Calculated properties

compound, space group, system, theory, remark, result
platinum silicide, #166, -, r²SCAN, -, electric field gradient Vzz at Si 0.59 ×10²¹ V/m²; asymmetry parameter of the electric field gradient at Si 0.06
PaIn3Y3Se8, #166, -, r2SCAN+rVV10, -, E_f -1.51 eV atom⁻¹
Cs2SiB4S9, #5, -, r2SCAN+rVV10, -, me* (6° from c*) 1.3 mₑ; me* along b 1.5 mₑ; electron m* at 6° relative to the a axis 3.7 mₑ
Pu2CdBa3O9, #164, -, r²SCAN, -, energy separation to the next valence band of the same spin 0.00 eV
Cr16MoV3Nb4, #215, -, r²SCAN, -, crystallographic density Dx 7.698 g/cm³; mean nearest-neighbour distance 2.528 angstrom; unit-cell parameter a 6.792 angstrom; average bond length from V to its 16 closest atoms 2.842 angstrom; average bond length from Mo to its 16 closest atoms 2.861 angstrom
Sr4Sb2O, #107, -2% uniaxial strain along [001], GGA-PBEsol, -, unit-cell parameter a 4.942 angstrom; cell length c 16.85 angstrom; crystallographic density Dx 4.923 g/cm³; mean nearest-neighbour distance 2.802 angstrom; smallest first-neighbour distance of oxygen 2.471 angstrom; longest O–X distance (X = first-shell neighbor) 2.820 angstrom
Pt2MgCa2, -, "(100) surface slab, about 9 Å thick, with Sr for the outermost Ca", GGA-PBEsol, -, E_vac − EF 2.94 eV
MnCoO4, #26, at 600 K, r2SCAN+U+rVV10, -, force from third-order IFCs as % of that from second-order IFCs at classical thermal displacements 18; percentage contribution of four-phonon processes to the scattering of heat-carrying phonons 8; off-diagonal contribution to lattice thermal conductivity in percent 1
HoMoO4F, P21/c, -, r²SCAN, -, mass-specific isochoric heat capacity at 298 K 0.388 kJ/(kg K)
C26H24CoN2O12, #2, -, r2SCAN+rVV10, -, E_f -0.45 eV atom⁻¹
scandium arsenate, #63, at 300 K, r²SCAN, -, lattice thermal conductivity κL of an individual 100 nm crystallite along the a axis 8.6 W/mK; lattice thermal conductivity along the b axis within a single 100 nm grain 5.1 W/mK; intragranular κ_lat along the c axis (grain size 100 nm) 8.2 W/mK
ZnCuTi2, #225, -, r²SCAN, -, E_f -0.14 eV atom⁻¹
crystalline Mo3Re on amorphous HfSiO4 with 2 O/nm² between them, -, -, r2SCAN with HSE06 band edges, a learned potential made the glass; doubtful, p-type SBH 4.226 eV
AlCuNiSc, #216, -, r²SCAN, -, DOS(EF) 0.55 per eV per atom
NbTi8, #139, -, r²SCAN, -, Ti 3d partial density of states at the Fermi level per eV per Ti atom 1.33; Nb 4d partial density of states at the Fermi level per eV per Nb atom 1.03
MoVTiSe5, #31, -, r2SCAN+rVV10, -, site magnetic moment (max.) 1.74 Bohr magnetons; magnetization 0.00 T; spin polarization ratio at the Fermi energy (absolute value) 0.00 %; magnetic energy difference ΔE = E_other − EFM (lowest-energy other order) -37 meV per magnetic atom
Zn7Au2Mg3, #166, -, r²SCAN, -, bulk modulus 88 GPa
Rb2S2, Immm, -, r2SCAN+rVV10, -, vibrational free energy F_vib at T = 50 K 23 meV per atom; vibrational free energy F_vib at T = 100 K 16 meV per atom; vibrational free energy F_vib at T = 200 K -13 meV per atom; vibrational free energy F_vib at T = 298 K -52 meV per atom; vibrational free energy F_vib at T = 600 K -217 meV per atom; vibrational free energy F_vib at T = 1000 K -494 meV per atom
AlGa3InP5, #160, -, B3LYP, without LO-TO splitting, ω_max(Γ) 444 cm⁻¹
Fe6MoTa2, #166, "double counting: fixed, bands: pbesol, kelvin: 600", PBEsol+DMFT at 600 K with a fixed double counting, -, "magnetic-ion character at the poorer band edge in DMFT, set to 0 if gapless or if a wide band determines the gap 0.00 %"
palladium hydride, #225, -, HSEsol, -, E_f -0.20 eV atom⁻¹
SbNSe, P21/c, -, r2SCAN+SOC, -, spin-splitting energy ΔE (VB) 0.00 meV; spin-splitting coefficient αVB 0.00 eV Å; conduction band spin-splitting energy 0.00 meV; conduction-band spin-splitting coefficient α 0.00 eV Å
ScCsS2, #166, -, vdW-DF2, -, lowest optical phonon frequency at Γ (imaginary shown as negative) 68.72 cm⁻¹
ThCrS3, #62, -, r²SCAN, -, cell volume per atom 20.8 A^3/atom
SnAg5Mg6, #71, -, r²SCAN, -, occupation n_4d per Ag atom 9.9; occupied Ag 4d band center relative to the Fermi level -5.46 eV; occupation n_5s per Sn atom 1.8; occupied Sn 5s band center relative to the Fermi level -7.69 eV; occupation n_5p per Sn atom 4.1; occupied Sn 5p band center relative to the Fermi level -3.08 eV
SnIn2NiO6, #146, -, r2SCAN+U, -, elastic constant C11 305 GPa; elastic constant C12 154 GPa; elastic constant C13 115 GPa; elastic constant C33 232 GPa; elastic constant C44 72.1 GPa; elastic constant C14 7.2 GPa
GdCd4O10B3, #8, -, r²SCAN, -, mean Gd spin magnetic moment including the spin polarization it induces 7 Bohr magnetons
Zn15Ru2Y2, #166, -, r²SCAN, -, absorptive part of the interband relative permittivity at 0.5 eV 116; absorptive part of the interband relative permittivity at 0.75 eV 83; absorptive part of the interband relative permittivity at 1 eV 58; absorptive part of the interband relative permittivity at 1.25 eV 43; absorptive part of the interband relative permittivity at 1.5 eV 32; absorptive part of the interband relative permittivity at 2 eV 25
Sr4SeTe3, Cmmm, -, HSE, -, calculated band gap Eg 2.50 eV
C16H36N4NiO4P2S4, #2, -, r2SCAN+rVV10, -, electron DOS mass mde 8.5 mₑ; conduction band effective density of states Nc at 300 K 6.2e+20 cm⁻³; ΔE to next CB 1.54 eV; mh* (DOS) 22 mₑ; effective density of states for holes at T = 300 K 2.7e+21 cm⁻³; valence-band separation Ev1 − Ev2 0.18 eV
Ti5AmSr4O15, #12, -, HSE, -, calculated band gap Eg 0.07 eV
zircon-type ZrSiO4, -, La–F complex (La_Zr–F_O), HSE, F_O–La_Zr(-2) has rearranged away from the named sites; the host may rearrange around F_O–La_Zr(-2), metastable (1−/2−) level relative to the valence band maximum 5.34 eV; metastable (1−/2−) level's depth below the conduction band minimum 1.11 eV